DFT results

Lu2MnSe4 [Fd-3m, cubic]
functional: HSE06
calculated direct gap Eg^dir: 2.17 eV

NdGdH2Cl4 [P-6m2, hexagonal]
functional: HSE06
remark: 4f levels left out
calculated direct gap Eg^dir: 5.22 eV

Ga2TeSeS [Cc, monoclinic]
functional: HSE06
calculated direct gap Eg^dir: 1.14 eV
calculated band gap including spin-orbit coupling: 1.09 eV
calculated smallest same-k valence-to-conduction gap with SOC: 1.12 eV

MgMn2(PO4)2F2 [P1, triclinic]
functional: HSE06
calculated direct gap Eg^dir: 3.21 eV